First-principles data

BaSrPd2Ga2 in P-3m1 / r²SCAN / Ba 5d PDOS at EF (states/eV/Ba atom) 0.68 / Sr 4d PDOS at EF (states/eV/Sr atom) 0.46 / Pd 4d PDOS at EF (states/eV/Pd atom) 0.21 / Ga 4s PDOS at EF (states/eV/Ga atom) 0.050 / Ga 4p PDOS at EF (states/eV/Ga atom) 0.92
La2Pd6SnB in R-3m / r²SCAN / La 5d PDOS at EF (states/eV/La atom) 0.86 / La 4f PDOS at EF (states/eV/La atom) 0.087 / Pd 4d PDOS at EF (states/eV/Pd atom) 0.37 / Sn 5s PDOS at EF (states/eV/Sn atom) 0.018 / Sn 5p PDOS at EF (states/eV/Sn atom) 1.42 / B 2p PDOS at EF (states/eV/B atom) 0.41
PdIn6Ge2 in P-62m / r²SCAN / Pd 4d PDOS at EF (states/eV/Pd atom) 0.19 / In 5s PDOS at EF (states/eV/In atom) 0.17 / In 5p PDOS at EF (states/eV/In atom) 0.23 / Ge 4s PDOS at EF (states/eV/Ge atom) 0.095 / Ge 4p PDOS at EF (states/eV/Ge atom) 0.43
Sc2SiSe in R-3m / r²SCAN / Sc 3d PDOS at EF (states/eV/Sc atom) 0.21 / Si 3p PDOS at EF (states/eV/Si atom) 0.18 / Se 4p PDOS at EF (states/eV/Se atom) 0.047
Nb2Ga3Ge in C2/m / r²SCAN / Nb 4d PDOS at EF (states/eV/Nb atom) 0.71 / Ga 4s PDOS at EF (states/eV/Ga atom) 0.033 / Ga 4p PDOS at EF (states/eV/Ga atom) 0.23 / Ge 4s PDOS at EF (states/eV/Ge atom) 0.032 / Ge 4p PDOS at EF (states/eV/Ge atom) 0.13
Ag2CuInSe4 in I-42m / r²SCAN / Ag 4d PDOS at EF (states/eV/Ag atom) 0.18 / Cu 3d PDOS at EF (states/eV/Cu atom) 0.76 / In 5s PDOS at EF (states/eV/In atom) 0.005 / In 5p PDOS at EF (states/eV/In atom) 0.026 / Se 4p PDOS at EF (states/eV/Se atom) 0.66
La3AuZn3 in Imm2 / r²SCAN / La 5d PDOS at EF (states/eV/La atom) 1.34 / La 4f PDOS at EF (states/eV/La atom) 0.16 / Au 5d PDOS at EF (states/eV/Au atom) 0.067 / Zn 3d PDOS at EF (states/eV/Zn atom) 0.011
Ba2Mg3Sn4 in C2/m / r²SCAN / Ba 5d PDOS at EF (states/eV/Ba atom) 0.51 / Sn 5s PDOS at EF (states/eV/Sn atom) 0.049 / Sn 5p PDOS at EF (states/eV/Sn atom) 0.27
Ag4SO4 in I-42m / r²SCAN / Ag 4d PDOS at EF (states/eV/Ag atom) 0.008 / S 3p PDOS at EF (states/eV/S atom) 0.001 / O 2p PDOS at EF (states/eV/O atom) 0.004
ScZn11Ga in C2/m / r²SCAN / Sc 3d PDOS at EF (states/eV/Sc atom) 0.74 / Zn 3d PDOS at EF (states/eV/Zn atom) 0.006 / Ga 4s PDOS at EF (states/eV/Ga atom) 0.036 / Ga 4p PDOS at EF (states/eV/Ga atom) 0.24
Sr2CuAtO6 in I4/m / r2SCAN+U / Sr 4d PDOS at EF (states/eV/Sr atom) 0.001 / Cu 3d PDOS at EF (states/eV/Cu atom) 0.018 / At 6p PDOS at EF (states/eV/At atom) 0.002 / O 2p PDOS at EF (states/eV/O atom) 0.034
CaPd9Sb2 in P4/mmm / r²SCAN / Ca 3d PDOS at EF (states/eV/Ca atom) 0.085 / Pd 4d PDOS at EF (states/eV/Pd atom) 0.20 / Sb 5s PDOS at EF (states/eV/Sb atom) 0.041 / Sb 5p PDOS at EF (states/eV/Sb atom) 0.38
Mg8Ag2In in C2/m / r²SCAN / Ag 4d PDOS at EF (states/eV/Ag atom) 0.019 / In 5s PDOS at EF (states/eV/In atom) 0.071 / In 5p PDOS at EF (states/eV/In atom) 0.57
LaCuGeF in P4/nmm / r²SCAN / La 5d PDOS at EF (states/eV/La atom) 0.42 / La 4f PDOS at EF (states/eV/La atom) 0.12 / Cu 3d PDOS at EF (states/eV/Cu atom) 0.19 / Ge 4s PDOS at EF (states/eV/Ge atom) 0.009 / Ge 4p PDOS at EF (states/eV/Ge atom) 0.59 / F 2p PDOS at EF (states/eV/F atom) 0.018
CaPtAl4Ge2 in R-3m / r²SCAN / Ca 3d PDOS at EF (states/eV/Ca atom) 0.19 / Pt 5d PDOS at EF (states/eV/Pt atom) 0.089 / Al 3p PDOS at EF (states/eV/Al atom) 0.24 / Ge 4s PDOS at EF (states/eV/Ge atom) 0.007 / Ge 4p PDOS at EF (states/eV/Ge atom) 0.40
Ag2InGeSe4 in Pmn21 / r2SCAN+rVV10 / Ag 4d PDOS at EF (states/eV/Ag atom) 0.023 / In 5s PDOS at EF (states/eV/In atom) 0.10 / In 5p PDOS at EF (states/eV/In atom) 0.14 / Ge 4s PDOS at EF (states/eV/Ge atom) 0.21 / Ge 4p PDOS at EF (states/eV/Ge atom) 0.11 / Se 4p PDOS at EF (states/eV/Se atom) 0.14
Ti4VGe3 in I4/mcm / r²SCAN / Ti 3d PDOS at EF (states/eV/Ti atom) 0.76 / V 3d PDOS at EF (states/eV/V atom) 0.84 / Ge 4s PDOS at EF (states/eV/Ge atom) 0.005 / Ge 4p PDOS at EF (states/eV/Ge atom) 0.066
SrMgAu2Al2 in P-3m1 / r²SCAN / Sr 4d PDOS at EF (states/eV/Sr atom) 0.37 / Au 5d PDOS at EF (states/eV/Au atom) 0.059 / Al 3p PDOS at EF (states/eV/Al atom) 0.46
Hf6Rh5Pd in Immm / r²SCAN / Hf 5d PDOS at EF (states/eV/Hf atom) 0.67 / Rh 4d PDOS at EF (states/eV/Rh atom) 0.48 / Pd 4d PDOS at EF (states/eV/Pd atom) 0.17
Ni2TaIn in P4/mmm / r²SCAN / Ni 3d PDOS at EF (states/eV/Ni atom) 0.35 / Ta 5d PDOS at EF (states/eV/Ta atom) 0.72 / In 5s PDOS at EF (states/eV/In atom) 0.036 / In 5p PDOS at EF (states/eV/In atom) 0.16
MnNb4Te8 in P63/mmc / r2SCAN+rVV10 / Mn 3d PDOS at EF (states/eV/Mn atom) 0.15 / Nb 4d PDOS at EF (states/eV/Nb atom) 0.55 / Te 5s PDOS at EF (states/eV/Te atom) 0.009 / Te 5p PDOS at EF (states/eV/Te atom) 0.13
Sr2Ir3PdGe4 in P-4m2 / r²SCAN / Sr 4d PDOS at EF (states/eV/Sr atom) 0.49 / Ir 5d PDOS at EF (states/eV/Ir atom) 0.73 / Pd 4d PDOS at EF (states/eV/Pd atom) 0.43 / Ge 4s PDOS at EF (states/eV/Ge atom) 0.054 / Ge 4p PDOS at EF (states/eV/Ge atom) 0.49
Y3Pt3Al8 in C2/m / r²SCAN / Y 4d PDOS at EF (states/eV/Y atom) 0.52 / Pt 5d PDOS at EF (states/eV/Pt atom) 0.16 / Al 3p PDOS at EF (states/eV/Al atom) 0.21
ZrSi64 in P-43m / r²SCAN / Zr 4d PDOS at EF (states/eV/Zr atom) 1.32 / Si 3p PDOS at EF (states/eV/Si atom) 0.062